Calculated properties

Calculations on the CaZnSn(10-10) surface (P6₃/mmc, no. 194) (outermost layer Zn (out of ZnSn), subsurface Sn (out of ZnSn) and 2 Ca) with r2SCAN yield a WF of 3.39 eV.
Calculations on SrK2SiS3Se (P1) with r2SCAN yield a V/N of 26.7 A^3/atom.
With r2SCAN, we obtain for Ti₂Pd₃Cu₃ (R32, no. 155) an electronic density of states at the Fermi level N(EF) of 0.49 per eV per atom.
With HSE06, we obtain for Ag₂HgSnTe₂Se₂ (C2, no. 5) a calculated bandgap of 0.52 eV.
Calculations on ilmenite NaBiO₃ (R-3, no. 148) (at 300 K) with r2SCAN yield a median vg of heat-carrying phonons along the direction of lowest κ of 1.5 km/s and a median relaxation time of heat-carrying phonons along the lowest-κ direction of 19 ps.
With r2SCAN, we obtain for ZnMnSnSe₄ (Imma, no. 74) a magnitude of the Mn spin magnetic moment with spin-orbit coupling of 4.31 Bohr magnetons.
Calculations on Pd₅Au₅In₂ (C2/m, no. 12) with r2SCAN yield a mean Pd Bader volume of 16.1 Å³, a mean Au Bader volume of 18.1 Å³ and a mean In Bader volume of 14.6 Å³.
Calculations on Cd₂SbAs (Pca2₁, no. 29) with phonons at Γ and the response to a field (r2SCAN+rVV10) yield a static relative permittivity supplied to AMSET of 29.4 and an effective polar optical phonon energy ħω_po of 11 meV.
Calculations on CaP (P-62m, no. 189) with r2SCAN yield a Froehlich coupling parameter of the electron polaron of 0.808, an Eb (electron polaron) of 31 meV, a m*_pol (electron) of 0.39 mₑ, a Fröhlich α (holes) of 0.754, a polaron binding energy for holes of 29 meV and a hole polaron effective mass of 0.59 mₑ.
Calculations on Cu₂CdGeTe₂S₂ (C2, no. 5) with r2SCAN yield a me* of 0.11 mₑ.
With ensemble Monte Carlo (on r2SCAN's valleys corrected by HSE06), we obtain for Cs₂BeGeTe₄ (Fddd, no. 70) (bands: hse06, direction: fastest, kelvin: 300, field: 100, length: 50) (remark: still rising where the simulation ends) a peak electron drift velocity of 0.34 10⁷ cm/s.
With r2SCAN, we obtain for ScAu2 (I4/mmm) a ħω_max of 33 meV.
With r2SCAN, we obtain for CaRh2GaSi (I4mm) (at 10 GPa) (remark: without LO-TO splitting) a top zone-centre optical mode of 407 cm⁻¹.
With r2SCAN + SOC, we obtain for holes in Cu₂Ga₂SeS₃ (C2, no. 5) (remark: The undoped crystal's own electrons and holes change the coefficient by 10 μV/K or more up to 10¹⁸ per cm³ at 900 K, and the second set's often at heavier doping and lower temperature too. Those values hang on the gap, and on giving electrons and holes the same relaxation time. r2SCAN usually makes a gap too narrow. HSE06 gives these bands a gap of 1.93 eV) a largest ratio of power factor to scattering time at room temperature with a thermopower of at least 100 μV/K in magnitude of 11 ×10¹⁰ W/(m K² s).
With r2SCAN, we obtain for ZrGa (Cmcm, no. 63) a nearest-neighbour Ga–Ga distance of 2.53 Å and a shortest Zr–Ga distance of 2.82 Å.
With r2SCAN, we obtain for ScRhP (Pnma, no. 62) an unscreened free-electron (Drude) plasma energy of 2.92 eV, a smallest principal Drude plasma energy ħω_p of 2.06 eV, a lowest-energy plasmon of 20.07 eV, a solar absorptance at zero transmittance of 52 %, a fraction of daylight transmitted by a 10-nm-thick film of 27 % and a width of the hyperbolic frequency range of 0.00 eV.
With r2SCAN+rVV10, we obtain for Cs2Cu2ZrS4 (C222) a V/N of 25.4 A^3/atom.
With TASK, we obtain for Bi substituting for Te (next to 2 Sb and 1 Y) in K2YSbTe4 (P2/m) (1 in 16) a cell spin magnetic moment of 0.988 Bohr magnetons and a maximum atom-resolved spin moment of 0.160 Bohr magnetons.
With r2SCAN, we obtain for Nb₄W (I4/m, no. 87) a DOS within ~0.2 eV of EF of 1.134 states/eV per atom.
Calculations on a film of cubic TaN(100) on Ti₂InN(0001) with r2SCAN+rVV10 yield a work per unit area to separate the interface into two free surfaces of 4.17 J m⁻², a shortest film–substrate distance of 1.97 Å and a V_CPD of -1.81 eV.
With r2SCAN+rVV10, we obtain for RbGdP₂Se₆ (P2₁, no. 4) a T_Curie of 1.3 K, a magnetic transition temperature from mean-field theory (MFT) of 3.5 K, a ΘCW of 3.5 K and an energy width of the spin-wave spectrum of 0.49 meV.
Calculations on Ca4RhIn (C2/c) with r2SCAN yield a Drude plasma frequency of 2.34 eV, a r.m.s. Fermi speed of 3.95 ×10⁵ m/s, a ρλ of 37.7 ×10⁻¹⁶ Ω m², a min. plasma freq. of 2.08 eV, a Drude plasma energy (maximum over directions) of 2.58 eV and a ρλ product along the best axis of 31.6 ×10⁻¹⁶ Ω m².
With r2SCAN+rVV10 and r2SCAN, we obtain for AgGaSiSe₄ (I-4, no. 82) a position of the strongest Raman peak of 135 cm⁻¹, an area percentage of the strongest Raman peak of 32, a Raman scattering efficiency of the most intense mode of 1900 ×10⁻⁹ per cm per sr, a Raman scattering efficiency integrated over the whole spectrum of 5900 ×10⁻⁹ per cm per sr and a mean ε∞ of 6.95.
Calculations on ZrTiGeS₆ (P3m1, no. 156) with LDA yield a V/N of 18.7 A^3/atom.
Calculations on hexagonal Lu₂Fe₁₇ with r2SCAN yield a V/N of 13.5 A^3/atom.
With r2SCAN with HSE06 band edges, we obtain for Br on Se's site in Ag3PSe4 (Pmn21) (site 2a at 0 0.81 0.07) a zero-phonon line (ZPL) for electron capture at q = 0 of 0.71 eV, a structural relaxation energy after a defect of charge 0 captures an electron of 0.59 eV, a mean phonon energy ħω for electron capture at q = 0 of 21 meV and a classical NMP barrier (e⁻ capture, initial charge state 0) of 0.01 eV.
With r2SCAN+rVV10, we obtain for YHgTc₂O₈ (P-3m1, no. 164) an E_form of -1.81 eV/atom.
Calculations on CuBeGaSe₃ (Cm, no. 8) (at 600 K) with r2SCAN yield a lattice thermal conductivity (κl) along [100] of 4.5 W/(m K), a b-axis lattice thermal conductivity of 5.3 W/(m K) and a κ_lat (c axis) of 4.1 W/(m K).
Calculations on Zr₃RuIr₂Ga₃ (P-62m, no. 189) with r2SCAN yield a real part of the dielectric function at 633 nm of 17 and an imaginary part of the relative permittivity at 633 nm of 13.
With HSE06, we obtain for MgCd3Te4 (P-43m) a bulk elastic modulus of 39 GPa.
Calculations on GaAs (P6₃/mmc, no. 194) (on the lattice of AlAs) with HSE06 yield a DOS within ~0.2 eV of EF of 0.305 states/eV per atom and a mean carrier speed at the Fermi energy of 8.665 10⁵ m/s.
Calculations on CsRbCeF₆ (P-31c, no. 163) with r2SCAN yield a cesium electric field gradient (Vzz) of 6.27 ×10²¹ V/m², a quadrupole asymmetry parameter for cesium of 0.00, an absolute value of the nuclear quadrupole coupling constant of cesium of 0.520 MHz, a Cs NQR frequency ν_NQR (highest line) of 0.111 MHz, a rubidium electric field gradient (Vzz) of 4.05 ×10²¹ V/m² and a quadrupole asymmetry parameter for rubidium of 0.00.